Computed values

formula & symmetry & theory & remark & total spin moment per formula unit [μB] \\
\hline
MoSb3C8N8H20F24 & P1 & r²SCAN+rVV10 & the magnetic order is undecided & 1.00 \\
HfTe5 (hafnium pentatelluride) & Cmcm & DFT-r2SCAN & - & 0.00 \\
hexagonal Mn3Ge & - & DFT-PBEsol & in its own antiferromagnetic order & 0.00 \\
Ti3Fe8Ga & R3m & DFT-r2SCAN & - & 14.44 \\
Gd2AgC10 & Cmmm & PBE+U & - & 0.00 \\
Ba2BiInO6 & R-3 & DFT-HSE06 & - & 0.00 \\
CuC2N2S2 & P-1 & HISS & not the ground state & 1.00 \\
MgTi2O2(PO4)2 & P21/c & r²SCAN0 & - & 0.00 \\
La2CCl & R-3m & r²SCAN+rVV10 & - & 0.00 \\
BaSr2Fe2O6 & I4/mmm & DFT-PBEsol & not the ground state & 8.40 \\
inverse perovskite Er3InN & - & DFT-HSE06 & other calculations of this phase find no net moment & 9.21 \\
HfV4Se10 & P-3m1 & rVV10 & another spin order may be lower & 4.23 \\
HfZrVS6 & P3m1 & DFT-PBEsol & another spin order may be lower & 1.60 \\
Ca3LaFe8As8 & P4/mmm & DFT-r2SCAN & - & 0.00 \\
Sc3VO6 & R3 & DFT-r2SCAN & another spin order may be lower & 2.0 \\
K2Ba5Mg4Mn8As12 & P-3m1 & r²SCAN+rVV10 & - & 0.00 \\
BaPbRu2O6 & I-42m & DFT-PBE & another spin order may be lower & 3.77 \\
Cu3Co9O16 & C222 & r²SCAN+U & - & 0.00 \\
Hf3TaMn3Fe5 & P3m1 & DFT-r2SCAN & - & 14.44 \\
AgInZr2S6 & P-31m & DFT-HSE06 & - & 0.00 \\
FeGaO3 (gallium iron oxide) & P63/mmc & optB86b-vdW & not the ground state & 5.03 \\
CoPt2Ni & Pmmm & DFT-PBE & - & 3.45 \\
Rb2CuVS4 & Fddd & DFT-r2SCAN & - & 0.00 \\
fluorite-type rhodium dihydride & - & DFT-r2SCAN & - & 0.00 \\
EuPd2Si & Pnma & PBE+U & another spin order may be lower & 7.07 \\
Rb3BP2 & C2/c & DFT-r2SCAN & - & 0.00 \\
NaCr5S8 & Cm & DFT-r2SCAN & - & 3.00 \\
AlTe6I3 & R-3c & r²SCAN+D4 & - & 0.00 \\
EuCo2Si2 & I4/mmm & DFT-PBE & - & 0.00 \\
PrNiSiN & P4/nmm & DFT-r2SCAN & 4f moments left out & 0.00 \\
RbNa2LiSc4O8 & R3m & DFT-HSE06 & - & 0.00 \\
BaSiP2 & C2/c & r²SCAN+rVV10 & - & 0.00 \\